Simulation summary

## 3C-SiC [F-43m], +4.5% uniaxial strain along [111]
GW (G0W0 from PBE) results
computed band gap: 2.03 eV
experiment: unstrained SiC (3C, F-43m): band gap 2.4 eV (indirect, low temperature)